Calculated properties

trigonal BaGeSiSrZn2 in P3m1
functional: DFT (r2SCAN)
cell volume (6 atoms): 153.9 Å³

MnZn2Ga in P4/mmm
functional: DFT (r2SCAN)
unit cell volume: 55.92 Å³
number of formula units Z: 1